Computed values

Task: estimate the DFT-PBEsol result for Fe7Pd2 (P-3m1, trigonal).
Answer: cell volume V 110.0 Å³, number of formula units Z 1 and volume per atom 12.22 Å³

Task: estimate the DFT-r2SCAN result for Ti2Ta4C3Sb3 (C2/c, monoclinic).
Answer: cell volume V 745.4 Å³ and number of formula units Z 4

Task: estimate the r²SCAN+D4 result for Cu(IO3)2 (P21).
Answer: cell volume V 256.9 Å³, number of atoms in the cell 18 and volume per atom 14.27 Å³

Q: What does DFT-r2SCAN give for HfCoP (Pnma)?
A: The cell volume V is 160.7 Å³ and the number of formula units Z is 4.

Task: estimate the r²SCAN-L result for HfZr3Pd2 (P4mm, tetragonal).
Answer: cell volume V 119.9 Å³, number of formula units Z 1 and volume per atom 19.99 Å³

Task: estimate the DFT-r2SCAN result for ScAlPAs (R3m, rhombohedral).
Answer: cell volume V (hexagonal axes) 586.1 Å³, number of atoms in the cell 24 and volume per atom 24.42 Å³

Task: estimate the r²SCANh result for MgBe7Ge8As4P12 (P1, triclinic).
Answer: cell volume V 591.4 Å³ and number of formula units Z 1

Q: What does HSE12s give for Ta5Cu (P-1, triclinic)?
A: The cell volume V (Z = 1) is 103.4 Å³.

Q: What does DFT-r2SCAN give for NbCo2 (Fd-3m, cubic)?
A: The cell volume V is 296.8 Å³ and the number of formula units Z is 8.

Q: What does DFT-PBEsol give for Ni3Te4 (C2/m, monoclinic)?
A: The cell volume V (14 atoms) is 274.3 Å³ and the volume per atom is 19.59 Å³.

Q: What does DFT-HSE06 give for ZnGeO3 (Amm2, orthorhombic)?
A: The cell volume V is 143.8 Å³, the number of atoms in the cell is 10 and the volume per atom is 14.38 Å³.

Task: estimate the DFT-HSE06 result for LaSeO3H (P21/m, monoclinic).
Answer: cell volume V (Z = 2) 233.1 Å³

Q: What does DFT-r2SCAN give for Ti3N (R-3c)?
A: The cell volume V (hexagonal axes, Z = 6) is 330.2 Å³.

Q: What does DFT-r2SCAN give for HfAgGe (P-6m2, hexagonal)?
A: The cell volume V is 53.39 Å³, the number of atoms in the cell is 3 and the volume per atom is 17.80 Å³.

Task: estimate the r²SCAN+rVV10 result for VNiGa (P63/mmc, hexagonal).
Answer: cell volume V 74.34 Å³ and number of formula units Z 2

Task: estimate the DFT-PBEsol result for BaScCuTe3 (Cmcm, orthorhombic).
Answer: cell volume V 672.6 Å³ and number of atoms in the cell 24

Task: estimate the vdW-DF3-opt1 result for Re4S4TeSe3 (R3m, rhombohedral).
Answer: cell volume V (hexagonal axes) 695.5 Å³ and number of formula units Z 3

Q: What does DFT-PBEsol give for RbMgBO3 (P63/mmc)?
A: The cell volume V is 138.7 Å³, the number of atoms in the cell is 12 and the volume per atom is 11.56 Å³.

Task: estimate the DFT-HSE06 result for Pb7ZnTe8 (Pmmm, orthorhombic).
Answer: cell volume V (16 atoms) 532.4 Å³

Task: estimate the DFT-r2SCAN result for MoIrCu (P2/m, monoclinic).
Answer: cell volume V 167.6 Å³ and number of formula units Z 4

Q: What does PET-OMat-S (machine-learned potential) give for Ta4Cu5 (I4/mmm, tetragonal)?
A: The cell volume V is 270.8 Å³ and the number of formula units Z is 2.

Q: What does DFT-PBEsol give for PtAuS2 (P2/m, monoclinic)?
A: The cell volume V is 152.7 Å³ and the number of formula units Z is 2.

Task: estimate the DFT-r2SCAN result for TlCr4VS8 (C2/m, monoclinic).
Answer: cell volume V (28 atoms) 521.4 Å³

Q: What does rVV10 give for C4H6N2Te2Ge (Pmmn, orthorhombic) (remark: doubtful: it relaxed to a cell whose proportions differ from the given one's by over 8%)?
A: The cell volume V (30 atoms) is 480.9 Å³.